Calculated properties

1. GaSe in P63/mmc: PET-MAD-S 1.6 (machine-learned potential) conventional cell volume (4 atoms) 82.66 Å³
2. PbZn3SeSTe2 in Cm: PET-OMat-S (machine-learned potential) unit cell volume 451.3 Å³, number of formula units Z 2
3. Cs2BiOF5 in No. 107: SevenNet-l3i5 (machine-learned potential) unit cell volume 436.4 Å³, number of atoms in the cell 18
4. NaAlSiS4 in No. 82: r²SCAN unit cell volume 330.0 Å³, number of formula units Z 2
5. Ti2MoNbC4 in No. 99: r²SCAN+SOC volume of the unit cell (8 atoms) 83.79 Å³
6. RbKPb2Sb2 in No. 8: r²SCAN volume of the conventional unit cell (12 atoms) 475.0 Å³, volume per atom 39.58 Å³
7. CdHg3Te4 in No. 215: Stillinger-Weber (force field) cell volume V 270.1 Å³, number of formula units Z 1
8. rhombohedral Bi: PBEsol conventional cell volume (hexagonal axes, 6 atoms) 206.5 Å³
9. CdCu in No. 123: r²SCAN volume of the conventional unit cell (Z = 1) 31.34 Å³, volume per atom 15.67 Å³
10. Ba5In4Te4S7 in Imm2: HSEsol cell volume 1236 Å³, number of atoms in the cell 40, volume per atom 30.89 Å³
11. Pb5S3Se2 in No. 12: PBEsol unit cell volume (20 atoms) 535.2 Å³
12. In2GaPSb2 in No. 119: PET-OMAD-S (machine-learned potential) cell volume V (12 atoms) 351.9 Å³